Formula	Space group	Method	Cell volume per atom [Å³/atom]
C₁₂Ge₆Ta₉Ti₄V₅	P3m1	r²SCAN	12